DFT (r2SCAN) run on WRe2B6 in Cmcm finished: formation energy from the elements = -0.4 eV/atom
r2SCAN+D4 run on CuHgSeCl in Pbam finished: effective mass of electrons = 0.40 m_e